Computed values

- Ge1 Se4 Sr3 [Pmm2]: r²SCAN+rVV10 density of states effective mass for electrons 1.3 m_0, CB effective density of states at 300 K 3.7e+19 cm⁻³, energy difference between the first and second conduction bands 1.54 eV, effective mass of a hole (m*h) 0.66 m_0, valence-band density-of-states effective mass 2.0 m_0, NV (300 K) 6.9e+19 cm⁻³
- Au2 Br6 Cu1 [P21/c]: r²SCAN+rVV10 DOS at EF 0.064 per eV per atom
- O4 Ru1 Sr1 [I41/a]: r²SCAN shifted to the HSE06 gap computed E_onset − Eg 0.28 eV, direct absorption edge (α = 10 μm⁻¹) 2.69 eV, linear absorption coefficient (direct transitions, 589 nm) 0.00 per μm, limiting efficiency of a 0.5-micrometre-thick solar cell based on the direct absorption spectrum 12.1 %
- Cu1 Nd3 S7 Si1 [P63]: r2SCAN Kurtz–Perry effective second-harmonic generation coefficient dKP 0.99 pm/V, max. d_SHG (all polarizations parallel) 2.06 pm/V, Miller coefficient 0.005 pm/V